First-principles data

SnGeCO6 (space group P312)
functional: MACE-MPA-0+D3(BJ) (machine-learned potential)
unit cell volume: 83.59 Å³
number of formula units Z: 1

CaCo2Se4 (space group #227)
functional: DFT (r2SCAN)
unit cell volume: 1206 Å³
number of atoms in the cell: 56

TiZn2Sb (space group #123)
functional: PET-OMAD-S (machine-learned potential)
volume of the unit cell: 66.76 Å³
number of atoms in the cell: 4

calcium nitride bromide (space group #166)
functional: PET-OMat-S+D3(BJ) (machine-learned potential)
unit cell volume (hexagonal axes): 239.3 Å³
number of formula units Z: 3

CdZn5S3Se3 (space group #8)
functional: PET-OMAD-S (machine-learned potential)
cell volume: 519.0 Å³
number of formula units Z: 2

Sn2CGe (space group #25)
functional: DFT (r2SCAN)
cell volume: 85.62 Å³
number of atoms in the cell: 4
volume per atom: 21.40 Å³

NiAs-type barium monoxide (space group #194)
functional: DFT (PBEsol)
cell volume V: 79.47 Å³
number of atoms in the cell: 4
volume per atom: 19.87 Å³

Pd3Nb2Te8 (space group Pbam)
functional: PET-OMat-S+D3(BJ) (machine-learned potential)
cell volume (26 atoms): 665.7 Å³

As2TaNbO8 (space group #6)
functional: DFT (PBEsol)
unit-cell volume: 152.1 Å³
number of formula units Z: 1

bismuth telluride bromide (space group #59)
functional: r2SCAN+rVV10
volume of the unit cell (Z = 2): 214.4 Å³
volume per atom: 35.74 Å³

YCu4Sn (space group #216)
functional: DFT (r2SCAN)
volume of the conventional unit cell (Z = 4): 376.6 Å³

PbYCl5 (space group C2/c)
functional: r2SCAN+rVV10
volume of the conventional unit cell (Z = 4): 666.7 Å³
volume per atom: 23.81 Å³

NaLiCrO4 (space group #82)
functional: hybrid DFT (HSE06)
unit cell volume (14 atoms): 210.5 Å³

Zr2Ge (space group #140)
functional: rev-vdW-DF2
cell volume V: 242.1 Å³
number of atoms in the cell: 12

BN (space group P-6m2)
functional: GFN1-xTB (tight binding)
cell volume: 37.04 Å³
number of atoms in the cell: 4

Hf2MoAg (space group #123)
functional: hybrid DFT (HSE06)
volume of the conventional unit cell: 76.70 Å³
number of atoms in the cell: 4